We ran r2SCAN with spin–orbit coupling on 3R-calcium disilicide [R-3m, No. 166] (remark: The undoped crystal's own electrons and holes change the coefficient by 10 μV/K or more up to 10²⁰ per cm³ at 300 K, up to 10²¹ at 600 K and up to 10²¹ at 900 K, and the second set's often at heavier doping and lower temperature too. Those values, of which some even have their sign reversed, hang on the overlap, and on giving electrons and holes the same relaxation time. r2SCAN can close a real gap) and found that its undoped Seebeck coefficient (a, 300 K) is -62 μV/K, its undoped Seebeck coefficient (a, 600 K) is -94 μV/K, its undoped Seebeck coefficient (a, 900 K) is -110 μV/K, its undoped Seebeck coefficient (c, 300 K) is -8 μV/K, its undoped Seebeck coefficient (c, 600 K) is -9 μV/K and its undoped Seebeck coefficient (c, 900 K) is -7 μV/K.

When Ga<sub>4</sub>Al<sub>4</sub>Ti<sub>4</sub>Cd<sub>3</sub>Li [Fmm2, No. 42] is calculated with HISS, the theoretical band gap is 0.00 eV.

We ran r2SCAN+rVV10 with HSE06 band edges on Sb on Sn's site in Li2SnSe3 [Cc] and found that its zero phonon line (electron capture at charge +1) is 1.14 eV, its relaxation energy (electron capture at charge +1) is 0.50 eV, its mean phonon energy (electron capture at charge +1) is 24 meV, its lower bound on the Huang Rhys factor (electron capture at charge +1) is 20.6, its classical barrier to nonradiative capture (electron capture at charge +1) is 0.21 eV and its emission peak if radiative (electron capture at charge +1) is 0.64 eV.

We ran r2SCAN on IrPdBi<sub>2</sub>O<sub>8</sub> [P2/m, No. 10] and found that its volume is 13.1 Å³ per atom.

When an Ag-on-Pd substitution (Ag<sub>Pd</sub>) (site 3 of 3) in Zn<sub>6</sub>Pd<sub>5</sub> [C2/m, No. 12] (1 in 15) is calculated with PBEsol, the substitution energy is 1.06 eV.

We ran r2SCAN+rVV10 on the (100) surface of ZnMg<sub>3</sub>Se<sub>4</sub> [P-43m, No. 215] (terminated by half a layer of Mg, with 2 Se beneath, from the bulk band edges) and found that its surface electron affinity is 3.26 eV.

We ran PBEsol on BaSr2Zn3O6 [C2] and found that its electron effective mass is 0.36 electron masses.

We ran rev-vdW-DF2 on AuCo<sub>2</sub>Fe<sub>2</sub>Ti [Imm2, No. 44] (-1% biaxial strain in the (001) plane) (remark: doubtful) and found that its density of states within about 0.2 eV of the Fermi level is 0.815 states/eV per atom, its spin polarisation near the Fermi level is -41.66 % and its largest spin moment on one atom is 2.227 μB.

We ran SOGGA11 on Al<sub>2</sub>Ir<sub>3</sub>Ta [P6<sub>3</sub>/mmc, No. 194] and found that its formation energy is -0.87 eV per atom.

We ran PET-MAD-S 1.6 (machine-learned potential) on InSc<sub>2</sub>N<sub>3</sub> [P-3m1, No. 164] (-2.4% biaxial strain in the (0001) plane) and found that its energy relative to the unstrained cell is 20.44 meV/atom and its mean in-plane stress, positive in tension is -12.17 GPa.

We ran r2SCAN shifted to the HSE06 gap on beta-Al<sub>2</sub>Ca<sub>3</sub>N<sub>4</sub> and found that its refractive index at 589 nm (at 8° from c) is 2.21, its refractive index at 589 nm (along b) is 2.25 and its refractive index at 589 nm (nearly perpendicular to the bc plane) is 2.25.

We ran r2SCAN+U+rVV10 on VSrCsBr<sub>6</sub> [P312, No. 149] and found that its magnetisation is 0.065 T.

We ran PET-MAD-S 1.6 (machine-learned potential) on InB<sub>3</sub>As<sub>2</sub>Sb<sub>2</sub> [R3m, No. 160] and found that its lowest optical phonon at the zone centre (negative if imaginary) is 42.30 cm⁻¹.

When Mn<sub>2</sub>LaSiN [Cmcm, No. 63] is calculated with r2SCAN, the bulk modulus is 96 GPa.

We ran r2SCAN+rVV10 with HSE06 band edges on interstitial H in NbS3-I [P-1] (in the growth that favours it most) (remark: further charges may be stable) and found that its formation energy with Fermi level in mid gap is 1.47 eV.

We ran r2SCAN+rVV10 on BaScBi [I4/mmm] and found that its elastic constant (C11) is 66.8 GPa, its elastic constant (C12) is 28.5 GPa, its elastic constant (C13) is 19.9 GPa, its elastic constant (C33) is 72.3 GPa, its elastic constant (C44) is 12.1 GPa and its elastic constant (C66) is 39.9 GPa.